Simulation summary

Al3TaTi4 (P4/mmm, no. 123) was studied in r²SCAN, where its energy above hull equals 34 meV/atom, its cohesive energy equals 5.02 eV/atom, its states at Fermi level equals 0.67 per eV per atom, its unenhanced Sommerfeld coefficient equals 12.56 mJ/(mol K²), its density equals 5.73 g/cm³ and its formation energy with spin-orbit coupling equals -0.337 eV/atom.

Within r²SCAN, AlZnPd6 (P4/mmm, no. 123) is found to have an energy above hull of 58 meV/atom, a cohesive energy of 4.17 eV/atom, a states at Fermi level of 0.88 per eV per atom, an unenhanced Sommerfeld coefficient of 16.64 mJ/(mol K²) and a density of 10.45 g/cm³.